Computed values

Task: estimate the BEEF-vdW result for Cs$_{2}$IrFCl$_{5}$ (space group I4mm).
Answer: density of states N(E) averaged over approximately E$_{F}$ ± 0.4 eV 0.560 states/eV per atom, near-E$_{F}$ spin polarization -53.08 % and largest on-site spin moment 0.644 μ_B

Task: estimate the DFT-r2SCAN result for a neutral niobium-on-zirconium antisite defect (Nb$_\text{Zr}$) in ZrTiNbN$_{3}$ (space group I4mm) (30 atoms/cell).
Answer: density of states N(E) averaged over approximately E$_{F}$ ± 0.4 eV 0.394 states/eV per atom

Q: What does DFT-HSE06 give for ordered Ta$_{0.8}$Nb$_{0.2}$ (space group P$\bar{1}$)?
A: The density of states N(E) averaged over approximately E$_{F}$ ± 0.4 eV is 1.062 states/eV per atom.

Task: estimate the MS-PBEl result for sulfur replacing carbon (S$_\text{C}$) in Hf$_{3}$CP (space group Cmcm) (substitution level 1/6).
Answer: density of states N(E) averaged over approximately E$_{F}$ ± 0.4 eV 0.338 states/eV per atom

Q: What does vdW-DF3-opt1 give for indium replacing bismuth (In$_\text{Bi}$) (11-fold site) in a sheet of CuBi (substitution level 1/16)?
A: The density of states N(E) averaged over approximately E$_{F}$ ± 0.4 eV is 0.340 states/eV per atom.

Q: What does DFT-HSE06 give for Nb$_{4}$ZnC$_{2}$P (space group P$\bar{6}$m2)?
A: The density of states N(E) averaged over approximately E$_{F}$ ± 0.4 eV is 0.253 states/eV per atom.

Task: estimate the DFT-PBEsol result for Ta$_{3}$Mo (space group P4/mmm).
Answer: density of states N(E) averaged over approximately E$_{F}$ ± 0.4 eV 1.081 states/eV per atom

Task: estimate the optB88-vdW result for hafnium replacing molybdenum (Hf$_\text{Mo}$) in NbMo$_{2}$Si$_{6}$ (space group C222) (substitution level 1/8) (remark: doubtful: the average over energy may be far from the value at the Fermi level itself, and can even change the other way).
Answer: density of states N(E) averaged over approximately E$_{F}$ ± 0.4 eV 0.283 states/eV per atom

Q: What does DFT-HSE06 give for cobalt replacing nickel (Co$_\text{Ni}$) in ScNi$_{2}$Zn$_{10}$ (space group P$\bar{1}$) (substitution level 1/4)?
A: The density of states N(E) averaged over approximately E$_{F}$ ± 0.4 eV is 0.327 states/eV per atom.

Q: What does DFT-PBEsol give for manganese replacing aluminum (Mn$_\text{Al}$) (next to 6 Al and 6 Co) in Co$_{2}$Al$_{5}$ (space group P6$_{3}$/mmc) (substitution level 1/20)?
A: The density of states N(E) averaged over approximately E$_{F}$ ± 0.4 eV is 0.352 states/eV per atom, the near-E$_{F}$ spin polarization is 3.12 %, the total magnetic moment per cell is 3.226 μ_B and the largest on-site spin moment is 2.531 μ_B.

Task: estimate the DFT-r2SCAN result for gold replacing palladium (Au$_\text{Pd}$) (next to 3 Ca and 6 In) in CaPdIn (space group P31m) (substitution level 1/9).
Answer: density of states N(E) averaged over approximately E$_{F}$ ± 0.4 eV 0.463 states/eV per atom

Task: estimate the r2SCAN+SOC result for Sr$_{2}$N$_{2}$I (space group P$\bar{1}$).
Answer: density of states N(E) averaged over approximately E$_{F}$ ± 0.4 eV 0.403 states/eV per atom

Task: estimate the DFT-r2SCAN result for Hf2Nb2WC5 (space group R3m) (R3m order with 30% unlike pairs).
Answer: density of states N(E) averaged over approximately E$_{F}$ ± 0.4 eV 0.276 states/eV per atom and ΔE relative to the R3m ordered structure (20% unlike pairs) -11.09 meV/atom

Task: estimate the DFT-PBEsol result for cobalt replacing platinum (Co$_\text{Pt}$) (12-fold site) in CaPt$_{7}$Bi$_{2}$P$_{2}$ (space group I4/mmm) (substitution level 1/14).
Answer: density of states N(E) averaged over approximately E$_{F}$ ± 0.4 eV 0.534 states/eV per atom, near-E$_{F}$ spin polarization -33.86 %, total magnetic moment per cell 1.146 μ_B and largest on-site spin moment 1.323 μ_B

Task: estimate the DFT-r2SCAN result for YSbS (space group Pmmn) (using the YAsS cell parameters).
Answer: density of states N(E) averaged over approximately E$_{F}$ ± 0.4 eV 0.073 states/eV per atom

Q: What does BEEF-vdW give for GeBi$_{2}$Se$_{4}$ (space group R$\bar{3}$m) (biaxially strained by +0.8% in the ordered crystal's own (0001) plane)?
A: The density of states N(E) averaged over approximately E$_{F}$ ± 0.4 eV is 0.464 states/eV per atom.

Task: estimate the DFT-r2SCAN result for a neutral Co-on-Ru antisite in MnRuCoSi (space group F-43m) (32-atom cell).
Answer: density of states N(E) averaged over approximately E$_{F}$ ± 0.4 eV 0.506 states/eV per atom, near-E$_{F}$ spin polarization 72.87 %, total magnetic moment per cell 33.27 μ_B and largest on-site spin moment 3.257 μ_B

Task: estimate the DFT-r2SCAN result for TiTa2AlC2 (space group P63/mmc) (on the lattice of TiMo2AlC2).
Answer: density of states N(E) averaged over approximately E$_{F}$ ± 0.4 eV 0.242 states/eV per atom

Task: estimate the DFT-PBEsol result for SrNi$_{2}$GaSi (space group P4/nmm).
Answer: density of states N(E) averaged over approximately E$_{F}$ ± 0.4 eV 0.679 states/eV per atom

Q: What does DFT-HSE06 give for AgSn$_{2}$Bi$_{3}$ (space group Cc)?
A: The density of states N(E) averaged over approximately E$_{F}$ ± 0.4 eV is 0.130 states/eV per atom.

Q: What does r2SCAN+SOC give for BaSr3ZnCd (space group Amm2)?
A: The density of states N(E) averaged over approximately E$_{F}$ ± 0.4 eV is 0.877 states/eV per atom and the mixing enthalpy with respect to Cmmm Ba$_{4}$ZnCd and Cmmm Sr$_{4}$ZnCd is 5.619 meV/atom.

Task: estimate the SOGGA result for Hf$_{2}$ZrSnSe$_{2}$S$_{6}$ (space group Cm).
Answer: density of states N(E) averaged over approximately E$_{F}$ ± 0.4 eV 0.188 states/eV per atom

Q: What does DFT-r2SCAN give for germanium replacing silicon (Ge$_\text{Si}$) in MgRuRhSi (space group F$\bar{4}$3m) (substitution level 1/8)?
A: The density of states N(E) averaged over approximately E$_{F}$ ± 0.4 eV is 0.331 states/eV per atom.

Q: What does WC give for SrY2S3 (space group P-3m1) (P-3m1 order with 33% unlike pairs)?
A: The density of states N(E) averaged over approximately E$_{F}$ ± 0.4 eV is 0.340 states/eV per atom.